[r2SCAN+rVV10] amorphous Sn47Ga25Zn23In5 oxide (remark: a learned potential made the glass): density = 6.163 g/cm³, Young's modulus = 121.604 GPa, mean coordination of the cations = 5.228, mean bond length = 2.018 Å, formation energy = -1.786 eV/atom
[DFT-r2SCAN] lithium zinc vanadate (#146): density = 3.43 g/cm³, energy above competing phases = -20 meV/atom, cohesive energy = 5.05 eV/atom; vs experimental value: LiZnVO4 (spinel, Fd-3m): density = 4.34 g/cm³ (high-pressure spinel form, X-ray density)
[r2SCAN+rVV10] Rb4Li6Mg5H7F13 (#47): density = 3.19 g/cm³, energy above competing phases = 37 meV/atom, cohesive energy = 3.80 eV/atom
[r2SCAN+rVV10] non-crystalline Zr/Al-doped SiO2 (15 cation % Zr and 9 cation % Al) (remark: a learned potential made the glass; the cells have voids): density = 2.66 g/cm³
[r2SCAN+rVV10] non-crystalline La-Ti-Si-Hf-O (cation ratio La:Ti:Si:Hf = 33:31:19:17) (remark: a learned potential made the glass): density = 5.559 g/cm³, Young's modulus = 104 GPa, mean coordination of the cations = 6.02, mean bond length = 2.171 Å, formation energy = -3.51 eV/atom
[DFT-r2SCAN] SrCu5In2 (#71): density = 7.16 g/cm³
[DFT-r2SCAN] Hf3B (Cmcm): density = 12.69 g/cm³, energy above competing phases = 117 meV/atom, cohesive energy = 6.60 eV/atom, states at Fermi level = 0.76 per eV per atom
[r2SCAN0] Ba11Sr4LuO16 (#139): density = 6.14 g/cm³, energy above competing phases = 71 meV/atom
[DFT-PBEsol] BaBO3 (P1): density = 4.209 g/cm³, mean distance to the nearest neighbour = 1.622 Å, lattice constant a = 3.913 Å, lattice constant b = 5.353 Å, lattice constant c = 7.947 Å, mean distance from the O site to its first shell of neighbours = 1.396 Å
[DFT-r2SCAN] La2IrZn3Ge4 (#115): density = 8.19 g/cm³
[DFT-r2SCAN] Zr4CN (#12): density = 6.43 g/cm³, energy above competing phases = 55 meV/atom, cohesive energy = 6.88 eV/atom, states at Fermi level = 0.70 per eV per atom
[DFT-r2SCAN] HfTi2ZrN4 (P3m1): density = 8.178 g/cm³, mean distance to the nearest neighbour = 2.193 Å, lattice constant a = 3.055 Å, lattice constant c = 10.59 Å, mean distance from the Zr site to its 6 nearest neighbours = 2.254 Å
[DFT-r2SCAN] Cu2RuO3 (#2): density = 6.72 g/cm³, energy above competing phases = 78 meV/atom, cohesive energy = 4.54 eV/atom
[DFT-r2SCAN] La12AgAl3 (#123): density = 6.21 g/cm³
[DFT-r2SCAN] ordered Sc4C2SI0.5Br0.5 (#25): density = 4.22 g/cm³, energy above competing phases = 21 meV/atom, cohesive energy = 5.75 eV/atom, states at Fermi level = 0.38 per eV per atom
[r2SCAN+rVV10] lead(II) oxide (#64): density = 9.91 g/cm³; vs experimental value: PbO (phase not stated): density = 9.6 g/cm³
[r2SCAN+rVV10] Ba2BiCdO6 (#225): density = 7.55 g/cm³, energy above competing phases = 64 meV/atom, cohesive energy = 4.45 eV/atom, states at Fermi level = 0.30 per eV per atom
[DFT-r2SCAN] Co5Pt (#38): density = 11.7 g/cm³
[r2SCAN+rVV10] Pr6SiP4 (Cmcm): density = 5.44 g/cm³, energy above competing phases = 4 meV/atom, states at Fermi level = 0.28 per eV per atom
[r2SCAN+U] ZrV2O4 (Cmmm): density = 5.15 g/cm³, energy above competing phases = 164 meV/atom
[r2SCAN+rVV10] BaCa2N2 (P-3m1): density = 4.13 g/cm³, energy above competing phases = 61 meV/atom, cohesive energy = 4.07 eV/atom
[DFT-r2SCAN] CrAl7 (#225): density = 3.21 g/cm³, energy above competing phases = 43 meV/atom, cohesive energy = 3.64 eV/atom, states at Fermi level = 0.39 per eV per atom; vs experimental value: CrAl7 (orthorhombic): density = 3.027 g/cm³ (X-ray)
[DFT-r2SCAN] La3YCo4 (Imm2): density = 6.795 g/cm³, mean distance to the nearest neighbour = 2.605 Å, lattice constant a = 4.782 Å, lattice constant b = 9.206 Å, lattice constant c = 8.232 Å, mean distance from La to its 6 nearest neighbours = 2.997 Å
[DFT-r2SCAN] L12 NbRu3 (#221): density = 11.33 g/cm³, energy above competing phases = 46 meV/atom, cohesive energy = 6.48 eV/atom, states at Fermi level = 1.03 per eV per atom
[DFT-r2SCAN] MgCrIn5 (#123): density = 6.49 g/cm³
[DFT-PBEsol] B1 zirconium carbide: density = 6.740 g/cm³, mean distance to the nearest neighbour = 2.334 Å, lattice constant a = 4.668 Å, mean distance from the Zr site to its 6 nearest neighbours = 2.334 Å; vs experimental value: density = 6.5 g/cm³, a = 4.68 Å (fcc, pyrolytic deposit)
[DFT-r2SCAN] Y2AuP2O (#12) (remark: elastically unstable): density = 6.70 g/cm³
[r2SCAN+rVV10] Sr2Cd2Bi3 (#12): density = 7.47 g/cm³, energy above competing phases = 2 meV/atom, cohesive energy = 2.68 eV/atom, states at Fermi level = 0.01 per eV per atom
[DFT-HSE06] LiCa2Nb3O10 (#14): density = 4.23 g/cm³, energy above competing phases = 26 meV/atom
[r2SCAN+rVV10] non-crystalline germanium-tellurium-sulfur (32 at.% Ge, 35 at.% Te and 33 at.% S) (remark: a learned potential made the glass): density = 4.29 g/cm³
[r2SCAN+U] LaMnHfO5 (#9): density = 7.66 g/cm³, energy above competing phases = 100 meV/atom
[DFT-r2SCAN] Ti3Mn (#71): density = 5.442 g/cm³, mean distance to the nearest neighbour = 2.506 Å, lattice constant a = 3.047 Å, lattice constant b = 4.439 Å, lattice constant c = 8.957 Å, mean distance from the Mn site to its 8 nearest neighbours = 2.568 Å